{"formula": "AuPd6Sb", "sg": "P-6m2", "xc": "DFT-r2SCAN", "imaginary part of the dielectric constant due to interband transitions at 3 eV": 12, "imaginary part of the dielectric constant due to interband transitions at 5 eV": 5.4}
{"formula": "Cu2Pt4Mg2B", "sg": "I4/mmm", "xc": "DFT-r2SCAN", "imaginary part of the dielectric constant due to interband transitions at 3 eV": 12, "imaginary part of the dielectric constant due to interband transitions at 5 eV": 5.9}
{"formula": "BaYZn2", "sg": "P4/mmm", "xc": "DFT-r2SCAN", "imaginary part of the dielectric constant due to interband transitions at 3 eV": 7.1, "imaginary part of the dielectric constant due to interband transitions at 5 eV": 3.9}
{"formula": "PtBi3", "sg": "Im-3", "xc": "r²SCAN+rVV10", "imaginary part of the dielectric constant due to interband transitions at 3 eV": 13, "imaginary part of the dielectric constant due to interband transitions at 5 eV": 5.9}
{"formula": "Ru3Ta", "sg": "P-6m2", "xc": "DFT-r2SCAN", "imaginary part of the dielectric constant due to interband transitions at 0.5 eV": 78, "imaginary part of the dielectric constant due to interband transitions at 0.75 eV": 80, "imaginary part of the dielectric constant due to interband transitions at 1 eV": 54, "imaginary part of the dielectric constant due to interband transitions at 1.25 eV": 52, "imaginary part of the dielectric constant due to interband transitions at 1.5 eV": 65, "imaginary part of the dielectric constant due to interband transitions at 2 eV": 51}
{"formula": "Nb2GeSiSb2", "sg": "P-4m2", "xc": "DFT-r2SCAN", "imaginary part of the dielectric constant due to interband transitions at 0.5 eV": 11, "imaginary part of the dielectric constant due to interband transitions at 0.75 eV": 14, "imaginary part of the dielectric constant due to interband transitions at 1 eV": 17, "imaginary part of the dielectric constant due to interband transitions at 1.25 eV": 12, "imaginary part of the dielectric constant due to interband transitions at 1.5 eV": 12, "imaginary part of the dielectric constant due to interband transitions at 2 eV": 16}
{"formula": "MnNb2Ti", "sg": "I4/mmm", "xc": "DFT-r2SCAN", "imaginary part of the dielectric constant due to interband transitions at 3 eV": 24, "imaginary part of the dielectric constant due to interband transitions at 5 eV": 13}
{"formula": "GaRu2Sc2", "sg": "Immm", "xc": "DFT-r2SCAN", "imaginary part of the dielectric constant due to interband transitions at 0.5 eV": 45, "imaginary part of the dielectric constant due to interband transitions at 0.75 eV": 33, "imaginary part of the dielectric constant due to interband transitions at 1 eV": 37, "imaginary part of the dielectric constant due to interband transitions at 1.25 eV": 34, "imaginary part of the dielectric constant due to interband transitions at 1.5 eV": 28, "imaginary part of the dielectric constant due to interband transitions at 2 eV": 20}
{"formula": "MgSc2La5", "sg": "I4mm", "xc": "DFT-r2SCAN", "imaginary part of the dielectric constant due to interband transitions at 0.5 eV": 92, "imaginary part of the dielectric constant due to interband transitions at 0.75 eV": 86, "imaginary part of the dielectric constant due to interband transitions at 1 eV": 66, "imaginary part of the dielectric constant due to interband transitions at 1.25 eV": 46, "imaginary part of the dielectric constant due to interband transitions at 1.5 eV": 38, "imaginary part of the dielectric constant due to interband transitions at 2 eV": 22}
{"formula": "RhNi2Ge", "sg": "P4/mmm", "xc": "DFT-r2SCAN", "imaginary part of the dielectric constant due to interband transitions at 0.5 eV": 66, "imaginary part of the dielectric constant due to interband transitions at 0.75 eV": 48, "imaginary part of the dielectric constant due to interband transitions at 1 eV": 57, "imaginary part of the dielectric constant due to interband transitions at 1.25 eV": 49, "imaginary part of the dielectric constant due to interband transitions at 1.5 eV": 41, "imaginary part of the dielectric constant due to interband transitions at 2 eV": 31}
{"formula": "ScMnCu4In2", "sg": "P4/mmm", "xc": "DFT-r2SCAN", "imaginary part of the dielectric constant due to interband transitions at 3 eV": 13, "imaginary part of the dielectric constant due to interband transitions at 5 eV": 7.8}
{"formula": "BiZr2", "sg": "I4/mmm", "xc": "DFT-r2SCAN", "imaginary part of the dielectric constant due to interband transitions at 3 eV": 12, "imaginary part of the dielectric constant due to interband transitions at 5 eV": 14}